DFT results

Compound; Space group; Method; Result
monoclinic lanthanum platinum gold nitride La₆Pt₂AuN; P2₁/c, #14; r2SCAN meta-GGA; density of states at the Fermi level with spin-orbit coupling 0.83 per eV per atom
Zr5Te4; I4/m; r2SCAN meta-GGA; density of states at the Fermi level with spin-orbit coupling 0.62 per eV per atom
Zr5Sn2Si2; Cmce; r2SCAN meta-GGA; density of states at the Fermi level with spin-orbit coupling 0.60 per eV per atom
orthorhombic intermetallic Hf₂Ti₃Zn₃; Pmmm, #47; r2SCAN meta-GGA; "density of states at the Fermi level with spin-orbit coupling 0.62 per eV per atom; spin-orbit-corrected cohesive energy E_coh 3.95 eV atom⁻¹"
rhombohedral Mg₂SbN; R-3m, #166; r2SCAN meta-GGA; density of states at the Fermi level with spin-orbit coupling 0.10 per eV per atom
rhombohedral intermetallic Ba₁₂RhAu₆; R-3, #148; r2SCAN meta-GGA; density of states at the Fermi level with spin-orbit coupling 0.65 per eV per atom
orthorhombic intermetallic Y₃Mg₄Pt₄; Immm, #71; r2SCAN meta-GGA; "density of states at the Fermi level with spin-orbit coupling 0.45 per eV per atom; spin-orbit-corrected cohesive energy E_coh 4.55 eV atom⁻¹"
K3Np3SnSe8; R-3m; r²SCAN+rVV10; density of states at the Fermi level with spin-orbit coupling 0.42 per eV per atom